DFT results

Task: estimate the r2SCAN+rVV10 result for GdBi₃O₆ in I4̄2m.
Answer: formation enthalpy -1.96 eV/atom

Task: estimate the PET-OMat-S (machine-learned potential) result for LaGa3 in I4/mmm.
Answer: formation enthalpy -0.47 eV/atom

Q: What does r2SCAN+rVV10 give for Ba4AgGa5Se12 in P-4?
A: The formation enthalpy is -1.35 eV/atom.

Task: estimate the r2SCAN+U+rVV10 result for Ag₂MgO₄ in I4₁/amd.
Answer: formation enthalpy -0.86 eV/atom

Q: What does r2SCAN+rVV10 give for GeS₄ in P2₁?
A: The formation enthalpy is -0.21 eV/atom.

Q: What does HSE06 hybrid DFT give for CdBe₃S₃Se in Pmm2?
A: The formation enthalpy is -0.94 eV/atom.

Q: What does GGA-PBEsol give for YOsGe₃ in I4mm?
A: The formation enthalpy is -0.44 eV/atom.

Task: estimate the r2SCAN meta-GGA result for RhTe₂ in Pa3̄.
Answer: formation enthalpy -0.43 eV/atom

Q: What does MS2 give for TiAsH in F4̄3m?
A: The formation enthalpy is 0.03 eV/atom.

Task: estimate the r2SCAN meta-GGA result for Ba2YbAl2O6 in R-3m.
Answer: formation enthalpy -3.17 eV/atom

Task: estimate the r2SCAN meta-GGA result for Mg₅WIr₆ in Immm.
Answer: formation enthalpy -0.42 eV/atom

Task: estimate the r2SCAN meta-GGA result for AlTa2W5 in Pm.
Answer: formation enthalpy -0.02 eV/atom

Q: What does r2SCAN meta-GGA give for Nb₂Fe₃Al in P6₃/mmc?
A: The formation enthalpy is -0.20 eV/atom.

Task: estimate the HSE06 hybrid DFT result for Pd₂SbTe₃ in P3̄m1.
Answer: formation enthalpy -0.39 eV/atom

Task: estimate the r2SCAN meta-GGA result for Ba3Ti4Nb4O21 in C2/c.
Answer: formation enthalpy -3.23 eV/atom

Q: What does DFT-LDA give for SrNbO₃ in I4/mcm (remark: doubtful: it includes the strain energy of another functional's geometry)?
A: The formation enthalpy is -3.25 eV/atom.

Task: estimate the GGA-PBEsol result for WMn₂GaB₄ in Pmmm.
Answer: formation enthalpy -0.33 eV/atom

Task: estimate the PET-OMAD-S (machine-learned potential) result for ordered GeS₀.₈Se₀.₂ in R3̄m.
Answer: formation enthalpy -0.27 eV/atom

Task: estimate the HSE06 hybrid DFT result for Cs₂RbGaF₆ in R3̄ (remark: doubtful: it includes the strain energy of another functional's geometry).
Answer: formation enthalpy -2.92 eV/atom

Q: What does r2SCAN+rVV10 give for Rb₄Sc₃UTe₈ in R3̄m?
A: The formation enthalpy is -1.40 eV/atom.

Q: What does GGA-PBEsol give for Hf₂PdO in Cmcm?
A: The formation enthalpy is -1.55 eV/atom.

Q: What does r2SCAN meta-GGA give for MnFeCo3Ni3 in Amm2 (remark: doubtful: it includes the strain energy of another functional's geometry)?
A: The formation enthalpy is -0.07 eV/atom.

Task: estimate the r2SCAN+rVV10 result for ZnGaSnSb₃ in Imm2.
Answer: formation enthalpy -0.09 eV/atom

Task: estimate the r2SCAN meta-GGA result for Cu in Fm3̄m.
Answer: formation enthalpy 0.00 eV/atom